DFT results

With r2SCAN meta-GGA, we obtain for Hf2Mn3Ni (R-3m) an ε_misfit for the best simple lattice match to Ni(111) without symmetry breaking of 4.8 %.